Simulation summary

Formula	Symmetry	Functional	Result
CuF12Sr5	Cmm2, no. 35	r2SCAN	cell volume V 582.8 Å³; number of formula units Z 2
AgAu2La4Zn5	Fmm2, no. 42	PBEsol	unit cell volume 1066 Å³; number of atoms in the cell 48
As2CaMg2	P-3m1, no. 164	r2SCAN+rVV10	volume of the unit cell (5 atoms) 115.3 Å³
Mn2Al2SiGe	Imma	PBEsol	unit cell volume 335.9 Å³; number of formula units Z 4; volume per atom 14.00 Å³
HfPdSe4	P2/m, no. 10	rev-vdW-DF2	unit cell volume 136.1 Å³; number of formula units Z 1
HfHoN2	P4/mmm, no. 123	r2SCAN	unit cell volume (Z = 1) 51.00 Å³; volume per atom 12.75 Å³
CuIn8Mg2	P4/mmm, no. 123	r2SCAN	volume of the unit cell (Z = 1) 257.3 Å³
MoTiSe4	P-6m2	r2SCAN+rVV10	volume of the conventional unit cell (Z = 1) 128.5 Å³; volume per atom 21.42 Å³
CdPb4STe4	R-3m, no. 166	PBEsol	cell volume (hexagonal axes) 912.0 Å³; number of atoms in the cell 30
ordered LaCd0.5Zn0.5PO	P-4m2, no. 115	BEEF-vdW	unit cell volume 156.2 Å³; number of atoms in the cell 8
CdF6Th	Pmma, no. 51	r2SCAN	volume of the unit cell (Z = 2) 198.7 Å³
Al2As4Ga3Sb	R3m, no. 160	GFN1-xTB (tight binding)	cell volume (hexagonal axes) 720.3 Å³; number of formula units Z 3
Ag2MgSc3	P4/mmm, no. 123	MS0	cell volume (Z = 1) 126.3 Å³; volume per atom 21.05 Å³
gallium(III) selenide	P6122, no. 178	PET-OMAD-S (machine-learned potential)	unit cell volume 737.7 Å³; number of formula units Z 6
Ir2RhV	Cmcm, no. 63	r2SCAN	volume of the conventional unit cell (16 atoms) 218.4 Å³
Be2H8LiNd	P-3, no. 147	r2SCAN	unit cell volume 113.0 Å³; number of atoms in the cell 12
Hf2Mg2Mn	I4/mmm, no. 139	PBEsol	volume of the unit cell 193.6 Å³; number of atoms in the cell 10
CuMg4Rh3	R-3m, no. 166	BEEF-vdW	unit cell volume (hexagonal axes) 371.4 Å³; number of atoms in the cell 24; volume per atom 15.48 Å³
GaLaNi2Si	I4mm, no. 107	PET-OMat-S (machine-learned potential)	unit cell volume 171.0 Å³; number of formula units Z 2
I4SSb4Se3	Pm, no. 6	optB86b-vdW	unit-cell volume 374.8 Å³; number of atoms in the cell 12
Cd3Mg2SSe4	Imm2, no. 44	r2SCAN	unit cell volume 541.6 Å³; number of formula units Z 2; volume per atom 27.08 Å³
Hg2MgSeTe3Zn	Pmm2, no. 25	r2SCAN	unit cell volume 251.9 Å³; number of formula units Z 1
KS3Sb	P21, no. 4	r2SCAN+rVV10	unit cell volume (Z = 2) 280.7 Å³
S4SnV	P2/m, no. 10	PBE+D3(BJ)	volume of the unit cell (Z = 1) 117.1 Å³
ordered ScTe0.2Se0.8	Immm, no. 71	r2SCAN	cell volume 427.8 Å³; number of atoms in the cell 20
ordered Cs0.5Rb1.5K0.5Na0.5As	P3m1, no. 156	PET-OMat-S (machine-learned potential)	unit cell volume 329.2 Å³; number of atoms in the cell 8
OSe2SnY	P4/nmm, no. 129	r2SCAN+rVV10	cell volume V (Z = 2) 222.3 Å³; volume per atom 22.23 Å³
AsGeSi4	R-3m, no. 166	r2SCAN+D4	conventional cell volume (hexagonal axes) 767.9 Å³; number of formula units Z 6
BiCsS2	R-3m, no. 166	r2SCAN+rVV10	unit cell volume (hexagonal axes) 361.3 Å³; number of atoms in the cell 12
MgS6Sr2W	I4/m, no. 87	vdW-DF-C09	conventional cell volume 431.1 Å³; number of formula units Z 2; volume per atom 21.55 Å³
BiP2S7Tl2	C2/c, no. 15	r2SCAN	conventional cell volume (Z = 8) 2559 Å³
beta-quartz silica	-	AM05	cell volume 125.2 Å³; number of formula units Z 3